* ordered Sc<sub>0.5</sub>Al<sub>0.5</sub>N in R3m, no. 160: PBE (remark: doubtful) hole mass (harmonic mean over directions) 4.323 m_e
* LiNbO<sub>2</sub> in P6<sub>3</sub>/mmc, no. 194, at 8 GPa: PBEsol hole mass (harmonic mean over directions) 0.611 m_e
* ordered GeS<sub>0.25</sub>Se<sub>0.5</sub>Te<sub>0.25</sub> in Pm, no. 6: rev-vdW-DF2 hole mass (harmonic mean over directions) 0.524 m_e
* Hf<sub>4</sub>Pt<sub>3</sub>NiGe<sub>4</sub> in R3m, no. 160: SCAN hole mass (harmonic mean over directions) 0.418 m_e
* half-Heusler HfNiSi: LDA hole mass (harmonic mean over directions) 0.738 m_e
* marcasite-type RuAs<sub>2</sub>: PBE hole mass (harmonic mean over directions) 0.288 m_e
* YSc<sub>2</sub>Ga<sub>2</sub>N<sub>5</sub> in Imm2, no. 44, -1.6% uniaxial strain along [001]: r2SCAN hole mass (harmonic mean over directions) 0.440 m_e, energy relative to the unstrained cell 3.079 meV/atom, uniaxial stress, positive in tension -5.578 GPa
* tetragonal LiInO<sub>2</sub>, +2% biaxial strain in the (001) plane: WC (remark: doubtful) hole mass (harmonic mean over directions) 1.368 m_e
* ordered CuI<sub>0.75</sub>Cl<sub>0.25</sub> in P-43m, no. 215: GFN1-xTB (tight binding) hole mass (harmonic mean over directions) 1.100 m_e, energy of mixing from CuI and CuCl in the F-43m structure 17.68 meV/atom
* BeZnS<sub>2</sub> in P-4m2, no. 115: r2SCAN hole mass (harmonic mean over directions) 0.461 m_e
* Mo<sub>3</sub>SeS<sub>5</sub> in Cm, no. 8: GLLB-SC hole mass (harmonic mean over directions) 0.761 m_e
* cubic Rb<sub>2</sub>Se, -0.75% biaxial strain in the (001) plane: revTPSS (remark: doubtful) hole mass (harmonic mean over directions) 2.633 m_e